Computed values

Ra(110)/AlSb(110) by r2SCAN+rVV10 with HSE06 band edges (remark: this method failed a lab check: a barrier's change between two metals on one substrate) => electron barrier 0.94 eV, hole barrier 0.62 eV
Ti5Te4(100)/LaCuO2(11-20) by r2SCAN+rVV10 with HSE06 band edges (remark: this method failed a lab check: a barrier's change between two metals on one substrate) => electron barrier 1.01 eV, hole barrier 2.81 eV